First-principles data

Task: estimate the DFT-PBEsol result for Ba2Co2OSe2F2 (space group I4/mmm).
Answer: formation enthalpy -1.9 eV atom⁻¹

Q: What does r²SCAN+rVV10 give for magnesium scandium telluride (Mg2Sc2Te5) (space group Cm, #8)?
A: The crystallographic density D_x is 4.83 g/cm³ and the cohesive energy is 3.96 eV atom⁻¹.

Q: What does rev-vdW-DF2 give for a neutral In-on-Ga antisite defect in ordered In0.5Ga0.5S (space group P63mc, #186) (32-atom cell, chemical potentials of the pure elements)?
A: The formation energy E_f is 0.2 eV.

Q: What does MACE-MPA-0 (machine-learned potential) give for the (10-11) surface of Cu2SnP2 (space group P-3m1) (5.9 Å film)?
A: The E_surf is 0.4 J/m2.

Task: estimate the PBE0-1/3 result for C4H5IN2O (space group P-1) (at 8 GPa).
Answer: calculated lowest direct bandgap 5.694 eV

Q: What does r²SCAN+rVV10 give for C7H8Cl2Pt (space group C2/c, #15)?
A: The atomic volume is 11 Å3/atom.

Task: estimate the DFT-PBEsol result for Mg2Si2P3Sb (space group C2, #5) (constrained to the Mg2Si2P3As lattice) (remark: without LO-TO splitting).
Answer: highest optical phonon frequency at Γ 502 cm⁻¹

Task: estimate the r²SCAN + SOC result for GaCrAsO6 (space group P42nm).
Answer: Cr orbital moment for magnetization along the c axis -0.027 Bohr magnetons